When GaIrMnV (space group I-4m2) is calculated with DFT (r2SCAN), the log moment slope with log volume is 1.61 and the hydrostatic bulk modulus is 170 GPa.
We ran MACE-MPA-0 (machine-learned potential) on V6N (space group P-31m) (with the lattice vectors of Mn6N) and found that its lowest optical phonon at the zone centre (negative if imaginary) is -58.09 cm⁻¹.
When orthorhombic CoTbO3 is calculated with r2SCAN+U, the isochoric specific heat at 298 K is 0.351 J/(g K).
When Co5Sr6O15 (space group C2) is calculated with r2SCAN+U, the hole mass (at 2° from a) is 20 m_e, the hole mass (along b) is 27 m_e and the hole mass (at 2° from the normal to the ab plane) is 48 m_e.
We ran DFT (r2SCAN) on TmYAg2Se4 (space group Cmm2) (remark: 4f levels left out) and found that its energy above hull is 0.0 meV/atom and its density is 6.79 g/cm³.
When GeAsP (space group P2_1) is calculated with r2SCAN+rVV10 and r2SCAN, the elastic constant (C11) is 109 GPa, the elastic constant (C12) is 29.7 GPa, the elastic constant (C13) is 21.8 GPa, the elastic constant (C22) is 110 GPa, the elastic constant (C23) is 21.8 GPa and the elastic constant (C33) is 25.5 GPa.
We ran r2SCAN+rVV10 with HSE06 band edges on the CdSiAs2(110)/AgInS2(110) heterointerface (remark: not checked against measurements) and found that its valence offset (film less substrate) is 0.74 eV and its conduction offset (film less substrate) is 0.74 eV.
When MnCaOS (space group Cmc2_1) is calculated with DFT (r2SCAN), the field gradient Vzz (S) is -2.02 ×10²¹ V/m², the field gradient's asymmetry (S) is 0.09, the quadrupole coupling size (S) is 3.40 MHz and the highest NQR line (S) is 1.70 MHz.
When a (010) slab of CrHgO4 (space group Pmn2_1) is calculated with DFT (r2SCAN), the adsorption energy of NH3 on a metal or metalloid ion is -0.57 eV.
We ran DFT (r2SCAN) on ZrRu2 (space group P63/mmc) and found that its phonon energy below which half of the resistivity at 77 K lies is 13 meV.
When Ag2Mg3Ba (space group P6/mmm) is calculated with hybrid DFT (HSE06), the computed band gap is 0.00 eV.
We ran r2SCAN+rVV10 on FeK3S3 (space group P2_1/c) and found that its distance to the next valence band of its spin is 0.00 eV.